Crystal; Space group; Theory; Remark; Magnetic moment per formula unit [μB]
MnV2Co6Ge3; Immm, orthorhombic; DFT (PBEsol); another spin order may be lower; 10.95
CrTiTaO6; P-421m; r2SCAN+U; the magnetic order is undecided; 3.00
AcFePoO6; P-31c, trigonal; r2SCAN+U; -; 0.00
Pt2Bi3Sb; R-3, rhombohedral; r2SCAN+rVV10; -; 0.00